Crystal  Space group  Case  Method  Volume [Å³ per atom]
Ag5SbPON  P2_1, no. 4  -  r2SCAN+rVV10  16.7
CsNiAs  P4/nmm  -  r2SCAN+rVV10  32.2
C14H13N5O5S  P-1  -  r2SCAN+rVV10  9.4
Tl3InSb2Te2Se4  C2/m  -  r²SCAN  30.2
A15 Cr3Ge  -  uniaxially strained by +0.5% along [111]  MACE-MPA-0 (machine-learned potential)  12.1
ThFe4Sb12  Im-3, no. 204  -  r²SCAN  22.2
Zn3AlSb3  C2/m  -  r2SCAN+rVV10  25.8
CaCu3Si2  P6/mmm  -  r²SCAN  15.0